First-principles data

Ba2Cu3Ga (Pmm2) / HSE06 / volume of the unit cell (Z = 1) 158.9 Å³
BaSr2NiO4 (C2/c) / r2SCAN50 / unit-cell volume 520.1 Å³ / number of formula units Z 4 / volume per atom 16.25 Å³
HfSi2PoO8 (I-4m2) / r²SCAN / unit cell volume (Z = 2) 277.7 Å³ / volume per atom 11.57 Å³
SiGeO4 (C222_1) / PET-OMat-S (machine-learned potential) / volume of the unit cell 367.5 Å³ / number of formula units Z 4 / volume per atom 15.31 Å³
Ba2CaBi2 (Cmc21) / r2SCAN+rVV10 / unit cell volume 867.0 Å³ / number of atoms in the cell 20 / volume per atom 43.35 Å³
Cs2KNaOAt2 (Immm) / PET-MAD-S 1.6 (machine-learned potential) / volume of the unit cell 573.4 Å³ / number of atoms in the cell 14
CsCl-type CsI (Pm-3m) / SCAN / cell volume (2 atoms) 97.15 Å³
Ba2AsCl (P4/mmm) / PET-MAD-S 1.6 (machine-learned potential) / unit cell volume (Z = 1) 143.8 Å³